orthorhombic Cs<sub>2</sub>KNaOAt<sub>2</sub> [No. 71] was studied in LDA, where its unit-cell volume (Z = 2) equals 506.9 Å³ and its volume per atom equals 36.20 Å³.

hcp Cd was studied in PBEsol, where its unit-cell volume (2 atoms) equals 42.02 Å³.

C7Br9N [Fdd2] was studied in r2SCAN+D4, where its unit-cell volume (Z = 8) equals 3221 Å³.

Within LDA, rhombohedral Sb2Te3 [R-3m] is found to have a unit-cell volume (hexagonal axes) of 459.9 Å³ and a number of atoms in the cell of 15.

Within vdW-DF2, trigonal tantalum tungsten nitride TaW<sub>2</sub>N<sub>3</sub> [No. 157] is found to have a unit-cell volume of 157.5 Å³ and a number of atoms in the cell of 12.

Within PET-OMAD-S (machine-learned potential), tetragonal Hf<sub>4</sub>CN<sub>2</sub> [No. 119] is found to have a unit-cell volume (14 atoms) of 186.0 Å³.

monoclinic ZrGe<sub>2</sub>Si<sub>3</sub>N<sub>8</sub> [No. 6] was studied in PBE, where its unit-cell volume equals 173.6 Å³ and its number of formula units Z equals 1.

Within PBEsol, orthorhombic cadmium zinc telluride Cd<sub>2</sub>ZnTe<sub>3</sub> [No. 44] is found to have a unit-cell volume of 383.8 Å³ and a number of atoms in the cell of 12.

tetragonal HfSc<sub>2</sub>Cu intermetallic [No. 123] was studied in WC, where its unit-cell volume (4 atoms) equals 77.56 Å³.

MFM-300(In) (C<sub>16</sub>H<sub>8</sub>In<sub>2</sub>O<sub>10</sub>) was studied in r2SCAN+rVV10, where its unit-cell volume equals 2985 Å³, its number of atoms in the cell equals 144 and its volume per atom equals 20.73 Å³.

Within r2SCAN0, hexagonal close-packed Zn is found to have a unit-cell volume (2 atoms) of 29.58 Å³.

Hf3ZrMn4Rh4Ge4 [P-43m] was studied in SevenNet-l3i5 (machine-learned potential), where its unit-cell volume equals 237.7 Å³ and its number of formula units Z equals 1.

monoclinic HgSb<sub>4</sub>S<sub>8</sub> [No. 15] was studied in AM05, where its unit-cell volume (104 atoms) equals 2494 Å³ and its volume per atom equals 23.98 Å³.

rhombohedral lanthanum yttrium scandium oxide La<sub>2</sub>YScO<sub>6</sub> [No. 146] was studied in PBEsol, where its unit-cell volume (hexagonal axes) equals 445.1 Å³ and its number of formula units Z equals 3.

monoclinic Ca<sub>4</sub>Zn<sub>4</sub>AsP<sub>3</sub>H<sub>4</sub> [No. 8] was studied in PBEsol, where its unit-cell volume (Z = 2) equals 526.4 Å³.

Within r2SCAN+U, triclinic V<sub>2</sub>O<sub>3</sub>F<sub>3</sub> [No. 1] is found to have a unit-cell volume of 99.76 Å³, a number of formula units Z of 1 and a volume per atom of 12.47 Å³.

monoclinic NaInH<sub>2</sub>O<sub>2</sub> [No. 5] was studied in MACE-MPA-0 (machine-learned potential), where its unit-cell volume (Z = 2) equals 159.1 Å³ and its volume per atom equals 13.26 Å³.

VWIrCu [Pmmm] was studied in r2SCAN, where its unit-cell volume equals 54.40 Å³, its number of atoms in the cell equals 4 and its volume per atom equals 13.60 Å³.

cubic cesium lithium scandium chloride Cs<sub>2</sub>LiScCl<sub>6</sub> [No. 225] was studied in TPSS, where its unit-cell volume equals 1112 Å³, its number of formula units Z equals 4 and its volume per atom equals 27.81 Å³.

trigonal manganese cobalt germanide MnCo<sub>3</sub>Ge<sub>2</sub> [No. 164] was studied in r2SCAN, where its unit-cell volume equals 70.26 Å³, its number of atoms in the cell equals 6 and its volume per atom equals 11.71 Å³.

Al3InO6 [C2/m] was studied in SevenNet-0 (machine-learned potential), where its unit-cell volume equals 406.6 Å³ and its number of atoms in the cell equals 40.

Within r2SCAN, Zr3Pd4Cu2 [C2/m] is found to have a unit-cell volume (Z = 2) of 298.4 Å³.

Within HSE06, tetragonal TiMnAlGa intermetallic [No. 139] (remark: doubtful) is found to have a unit-cell volume (Z = 4) of 251.7 Å³.

Within PBEsol, tetragonal copper aluminum selenide Cu<sub>2</sub>AlSe<sub>2</sub> [No. 139] is found to have a unit-cell volume of 172.1 Å³ and a number of atoms in the cell of 10.

Within HSE06, ZnLuGaSe2STe [P1] is found to have a unit-cell volume of 194.6 Å³, a number of formula units Z of 1 and a volume per atom of 27.81 Å³.

K2CdSnBi2 [P3m1] was studied in HISS, where its unit-cell volume (6 atoms) equals 243.9 Å³.

Within r2SCAN, orthorhombic Re<sub>3</sub>CoOs intermetallic [No. 38] is found to have a unit-cell volume (Z = 4) of 274.6 Å³.

In4AlN2As3 [R3m] was studied in HISS, where its unit-cell volume (hexagonal axes, 30 atoms) equals 635.3 Å³.

Within r2SCAN, monoclinic lanthanum indium gallium oxide La<sub>2</sub>InGaO<sub>6</sub> [No. 14] is found to have a unit-cell volume of 259.4 Å³ and a number of formula units Z of 2.

rhombohedral Ce<sub>2</sub>UOs<sub>3</sub> intermetallic [No. 166] was studied in r2SCAN, where its unit-cell volume (hexagonal axes) equals 354.8 Å³ and its number of formula units Z equals 3.

Within r2SCAN, monoclinic yttrium molybdenum tungsten sulfide Y<sub>5</sub>MoWS<sub>12</sub> [No. 5] is found to have a unit-cell volume of 866.1 Å³ and a number of formula units Z of 2.

rock salt HfC [No. 225] was studied in PBEsol, where its unit-cell volume equals 97.66 Å³ and its number of formula units Z equals 4.